Calculated properties

La3Pd3Bi4 (I-43d, no. 220)
functional: GGA-PBE
magnetic moment: 0.00 μB per formula unit

Hf2TiN2 (C2/m, no. 12)
functional: r²SCAN
magnetic moment: 0.00 μB per formula unit